Simulation summary

Q: What does DFT-PBEsol give for AuSn4Sb (C2/c)?
A: The electronic density of states near the Fermi level (within about 0.4 eV) is 0.488 states/eV per atom.

Task: estimate the SG4 result for an yttrium-for-tungsten substitution in WAs2 (C2/m, #12) (1-in-12 replacement).
Answer: electronic density of states near the Fermi level (within about 0.4 eV) 0.407 states/eV per atom

Q: What does r2SCAN+rVV10 give for a 2D sheet of ordered WSe0.5Te1.5?
A: The electronic density of states near the Fermi level (within about 0.4 eV) is 0.193 states/eV per atom.

Task: estimate the DFT (r2SCAN) result for an arsenic-for-silicon substitution (5-fold site) in Zn4CaSi3 (P4/mmm, #123) (16.7% As-doped).
Answer: electronic density of states near the Fermi level (within about 0.4 eV) 0.189 states/eV per atom